DFT results

crystal	symmetry	system	theory	remark	result	experiment
Sr2Pt4SnAs3	P-4m2, no. 115	-	r²SCAN	-	real part ε1 of the complex permittivity for 633 nm light -3.7; imaginary permittivity ε″ at 633 nm 11	-
Ti2Ta3Nb4WS16	P-6m2, no. 187	-	r²SCAN+rVV10	the magnetic order is undecided	net magnetization 0.1 μ_B/atom	-
Ba3MnPu2O9	P321, no. 150	-	r²SCAN+U	-	shortest Pu–O bond length 2.11 Å; shortest Mn–O bond length 2.12 Å; shortest Ba–O bond length 2.89 Å	-
Cs2Zn(N3)4	Pca21, no. 29	(010) slab, terminated by Cs (out of Cs2N2) over half a layer of N, half a layer of N, half a layer of N, CsN2 (out of Cs2N2) and N	r²SCAN	-	surface formation energy 0.2 J m⁻²	-
La3CuO6	Cmc21	-	r²SCAN	-	second-order elastic constant C11 180 GPa; second-order elastic constant C12 71.9 GPa; second-order elastic constant C13 83.5 GPa; second-order elastic constant C22 174 GPa; second-order elastic constant C23 83.7 GPa; second-order elastic constant C33 222 GPa	-
A15 V3Ir	Pm-3n, no. 223	-	HISS	-	calculated bandgap 0.0 eV	band gap = 0 eV (A15, a metal, no gap)
KYTiO4	Pbcm	-	r²SCAN	-	ΔEf -3.3 eV atom⁻¹	-
AgCuFe2O4	P-6m2	-	r²SCAN+U shifted to the HSE06 gap	-	calculated onset energy in excess of the band gap Eg 0.19 eV; lowest photon energy with direct absorption coefficient α_dir ≥ 10 μm⁻¹ 2.19 eV; linear absorption coefficient (direct transitions, 589 nm) 4.3 per μm; limiting efficiency of a 0.5-micrometre-thick solar cell based on the direct absorption spectrum 20.0 %	-
K2LiInBi2	Ibam, no. 72	-	r²SCAN+rVV10	-	rms displacement u_rms of K along [100] at T = 298 K 0.149 Å; root mean square displacement (RMSD) of K along the crystallographic b axis at 298 K 0.166 Å; rms thermal displacement of K atoms parallel to c at 298 K 0.166 Å; rms displacement u_rms of Li along [100] at T = 298 K 0.164 Å; root mean square displacement (RMSD) of Li along the crystallographic b axis at 298 K 0.169 Å; rms thermal displacement of Li atoms parallel to c at 298 K 0.169 Å	-
NiRh9Ir2	P4/mmm, no. 123	-	r²SCAN + SOC	-	magnetocrystalline anisotropy energy per unit volume -0.22 MJ/m³; magnetocrystalline anisotropy energy -0.23 meV per magnetic atom	-
alpha-KrF2	-	at 6 GPa	r²SCAN+D3(BJ)	-	lowest optical-branch frequency at the BZ center (negative for an imaginary mode) 210.2 1/cm	-
SrCu2GeP	I4mm, no. 107	-	r²SCAN	-	unscreened Drude plasma energy 4.51 eV; smallest principal Drude plasma energy ħω_p 3.90 eV; first (lowest) plasmon energy 1.33 eV; photon-energy span of the clear window above the plasmon 0.00 eV; percentage of solar radiation absorbed by an opaque slab 52 %; T_vis of a 10 nm film 36 %	-
Sc5PS5	C2/m	-	r²SCAN	-	Sc 3d orbital occupancy per atom 1.8; P 3p orbital occupancy per atom 4.1; band center ε_3p − EF of occupied P states -3.61 eV; S 3p orbital occupancy per atom 4.8; band center ε_3p − EF of occupied S states -4.50 eV	-
Ti5Zn2Ga	I4/mmm, no. 139	-	r²SCAN	-	average volume per atom 16 Å³/atom	-
Rb2KWF6	Fm-3m, no. 225	-	r²SCAN+U	-	conduction-band density-of-states effective mass 0.33 mₑ; Nc at 300 K 4.7e+18 cm^-3; ΔE to next CB (same spin) 2.51 eV; spin splitting between the conduction band edges 0.27 eV; hole effective mass 20 mₑ; hole density-of-states effective mass 24 mₑ	-
CoGaGe	F-43m, no. 216	(110) slab, d_slab = 5.9 Å	PET-OMat-S (machine-learned potential)	-	surface formation energy 1.1 J m⁻²	-